First-principles data

ScInP2 (P4/mmm) / SevenNet-l3i5 (machine-learned potential) / unit cell volume: 80.79 Å³ / number of atoms in the cell: 4 / volume per atom: 20.20 Å³
YBi15O24 (Pm) / r2SCAN / unit cell volume: 682.0 Å³ / number of formula units Z: 1